crystal & space group & method & remark & result \\
\hline
Ag2HgGeSeS3 & Cm & r2SCAN + spin-orbit coupling & The undoped crystal's own electrons and holes change the coefficient by 10 μV/K or more up to 10¹⁹ per cm³ at 600 K and up to 10²⁰ at 900 K, and the second set's often at heavier doping and lower temperature too. Those values, of which some even have their sign reversed, hang on the gap, and on giving electrons and holes the same relaxation time. r2SCAN usually makes a gap too narrow. HSE06 gives these bands a gap of 1.04 eV & undoped conductivity over relaxation time (300 K) 0.00066 ×10¹⁸ per Ω m s; undoped conductivity over relaxation time (600 K) 0.11 ×10¹⁸ per Ω m s; undoped conductivity over relaxation time (900 K) 0.73 ×10¹⁸ per Ω m s \\
Sr$_{2}$CaBi$_{2}$ & No. 164 & HSE06 + spin-orbit coupling & - & undoped conductivity over relaxation time (300 K) 0.0015 ×10¹⁸ per Ω m s; undoped conductivity over relaxation time (600 K) 0.097 ×10¹⁸ per Ω m s; undoped conductivity over relaxation time (900 K) 0.49 ×10¹⁸ per Ω m s \\
BaSi2 & P4332 & r2SCAN + spin-orbit coupling & The undoped crystal's own electrons and holes change the coefficient by 10 μV/K or more up to 10¹⁸ per cm³ at 300 K, up to 10²⁰ at 600 K and up to 10²⁰ at 900 K, and the second set's often at heavier doping and lower temperature too. Those values hang on the gap, and on giving electrons and holes the same relaxation time. r2SCAN usually makes a gap too narrow. HSE06 gives these bands a gap of 0.36 eV & undoped conductivity over relaxation time (300 K) 0.21 ×10¹⁸ per Ω m s; undoped conductivity over relaxation time (600 K) 2.9 ×10¹⁸ per Ω m s; undoped conductivity over relaxation time (900 K) 8.2 ×10¹⁸ per Ω m s \\
Ca$_{3}$C$_{3}$Se & No. 187 & r2SCAN + spin-orbit coupling & - & undoped conductivity over relaxation time (900 K) 0.0018 ×10¹⁸ per Ω m s \\
Ba$_{3}$ZnON$_{2}$ & No. 123 & HSE06 + spin-orbit coupling & - & undoped conductivity over relaxation time (a, 600 K) 5.2e-05 ×10¹⁸ per Ω m s; undoped conductivity over relaxation time (a, 900 K) 0.0058 ×10¹⁸ per Ω m s; undoped conductivity over relaxation time (c, 600 K) 7.6e-05 ×10¹⁸ per Ω m s; undoped conductivity over relaxation time (c, 900 K) 0.0079 ×10¹⁸ per Ω m s \\
AgCuAl2Se4 & I-42m & HSE06 + spin-orbit coupling & - & undoped conductivity over relaxation time (900 K) 0.00014 ×10¹⁸ per Ω m s \\
Li$_{4}$SrN$_{2}$ & No. 141 & r2SCAN + spin-orbit coupling & The undoped crystal's own electrons and holes change the coefficient by 10 μV/K or more up to 10¹⁸ per cm³ at 900 K, and the second set's often at heavier doping and lower temperature too. Those values hang on the gap, and on giving electrons and holes the same relaxation time. r2SCAN usually makes a gap too narrow. HSE06 gives these bands a gap of 1.83 eV & undoped conductivity over relaxation time (900 K) 0.0039 ×10¹⁸ per Ω m s \\
SrAlGeF & No. 129 & HSE06 + spin-orbit coupling & - & undoped conductivity over relaxation time (a, 300 K) 22 ×10¹⁸ per Ω m s; undoped conductivity over relaxation time (a, 600 K) 31 ×10¹⁸ per Ω m s; undoped conductivity over relaxation time (a, 900 K) 39 ×10¹⁸ per Ω m s \\
CdGa$_{4}$As$_{4}$S & No. 160 & HSE06 + spin-orbit coupling & - & undoped conductivity over relaxation time (600 K) 2.9e-05 ×10¹⁸ per Ω m s; undoped conductivity over relaxation time (900 K) 0.0024 ×10¹⁸ per Ω m s \\
Ag2In2Te3Se & C2 & r2SCAN + spin-orbit coupling & The undoped crystal's own electrons and holes change the coefficient by 10 μV/K or more up to 10¹⁸ per cm³ at 600 K and up to 10¹⁹ at 900 K, and the second set's often at heavier doping and lower temperature too. Those values, of which some even have their sign reversed, hang on the gap, and on giving electrons and holes the same relaxation time. r2SCAN usually makes a gap too narrow. HSE06 gives these bands a gap of 0.79 eV & undoped conductivity over relaxation time (third, 300 K) 0.00044 ×10¹⁸ per Ω m s; undoped conductivity over relaxation time (third, 600 K) 0.057 ×10¹⁸ per Ω m s; undoped conductivity over relaxation time (third, 900 K) 0.36 ×10¹⁸ per Ω m s \\
LaY2N3 & C2/m & r2SCAN + spin-orbit coupling & The undoped crystal's own electrons and holes change the coefficient by 10 μV/K or more up to 10¹⁸ per cm³ at 600 K and up to 10¹⁹ at 900 K, and the second set's often at heavier doping and lower temperature too. Those values, of which some even have their sign reversed, hang on the gap, and on giving electrons and holes the same relaxation time. r2SCAN usually makes a gap too narrow. HSE06 gives these bands a gap of 1.04 eV & undoped conductivity over relaxation time (best conducting, 300 K) 4e-05 ×10¹⁸ per Ω m s; undoped conductivity over relaxation time (best conducting, 600 K) 0.045 ×10¹⁸ per Ω m s; undoped conductivity over relaxation time (best conducting, 900 K) 0.61 ×10¹⁸ per Ω m s; undoped conductivity over relaxation time (second, 300 K) 3.9e-05 ×10¹⁸ per Ω m s; undoped conductivity over relaxation time (second, 600 K) 0.043 ×10¹⁸ per Ω m s; undoped conductivity over relaxation time (second, 900 K) 0.61 ×10¹⁸ per Ω m s \\
L12 YAl3 & Pm-3m & r2SCAN + spin-orbit coupling & The undoped crystal's own electrons and holes change the coefficient by 10 μV/K or more up to 10²¹ per cm³ at 300 K, up to 10²¹ at 600 K and up to 10²¹ at 900 K, and the second set's often at heavier doping and lower temperature too. Those values, of which some even have their sign reversed, hang on the overlap, and on giving electrons and holes the same relaxation time. r2SCAN can close a real gap. HSE06 gives these bands no gap & undoped conductivity over relaxation time (300 K) 720 ×10¹⁸ per Ω m s; undoped conductivity over relaxation time (600 K) 720 ×10¹⁸ per Ω m s; undoped conductivity over relaxation time (900 K) 720 ×10¹⁸ per Ω m s \\
CuAuS$_{4}$ & No. 13 & r2SCAN + spin-orbit coupling & The undoped crystal's own electrons and holes change the coefficient by 10 μV/K or more up to 10¹⁸ per cm³ at 300 K, up to 10¹⁹ at 600 K and up to 10²⁰ at 900 K, and the second set's often at heavier doping and lower temperature too. Those values, of which some even have their sign reversed, hang on the gap, and on giving electrons and holes the same relaxation time. r2SCAN usually makes a gap too narrow. HSE06 gives these bands a gap of 0.71 eV & undoped conductivity over relaxation time (best conducting, 300 K) 0.063 ×10¹⁸ per Ω m s; undoped conductivity over relaxation time (best conducting, 600 K) 1.3 ×10¹⁸ per Ω m s; undoped conductivity over relaxation time (best conducting, 900 K) 5.2 ×10¹⁸ per Ω m s; undoped conductivity over relaxation time (second, 300 K) 0.042 ×10¹⁸ per Ω m s; undoped conductivity over relaxation time (second, 600 K) 1.0 ×10¹⁸ per Ω m s; undoped conductivity over relaxation time (second, 900 K) 3.9 ×10¹⁸ per Ω m s \\
KNaMoO$_{2}$F$_{4}$ & No. 129 & r2SCAN + spin-orbit coupling & The holes are so heavy that they may hop rather than move in bands, which the calculation assumes & undoped conductivity over relaxation time (a, 900 K) 2.4e-05 ×10¹⁸ per Ω m s; undoped conductivity over relaxation time (c, 900 K) 5.9e-05 ×10¹⁸ per Ω m s \\
BaSr3Bi2O & I4mm & HSE06 + spin-orbit coupling & - & undoped conductivity over relaxation time (a, 600 K) 0.0071 ×10¹⁸ per Ω m s; undoped conductivity over relaxation time (a, 900 K) 0.11 ×10¹⁸ per Ω m s; undoped conductivity over relaxation time (c, 600 K) 0.00061 ×10¹⁸ per Ω m s; undoped conductivity over relaxation time (c, 900 K) 0.0097 ×10¹⁸ per Ω m s \\
TlNdSe$_{2}$ & No. 166 & r2SCAN + spin-orbit coupling & - & undoped conductivity over relaxation time (a, 900 K) 0.0021 ×10¹⁸ per Ω m s; undoped conductivity over relaxation time (c, 900 K) 0.0022 ×10¹⁸ per Ω m s \\